Calculated properties

Calculations on SrCa2Cr2O7 (space group Cmcm) with r2SCAN+U yield a unit-cell volume of 554.4 Å³ and a number of formula units Z of 4. With DFT-PBEsol, we obtain for monoclinic Sn7Ge (space group Cm) a unit cell volume of 531.3 Å³ and a number of formula units Z of 2. Calculations on trigonal SrLaZn2Si2 (space group P-3m1) with PET-OMat-S (machine-learned potential) yield a cell volume V of 140.7 Å³ and a number of atoms in the cell of 6. Calculations on cubic NaCaIrH6 (space group F-43m) with DFT (LDA) yield a conventional cell volume of 347.2 Å³ and a number of atoms in the cell of 36.